Computed values

Within r2SCAN+U+rVV10, VO (vanadium(II) oxide) in R3m, no. 160 is found to have a magnetisation of 0.00 T and a lead of parallel spins over the best other order of -400 meV per magnetic atom.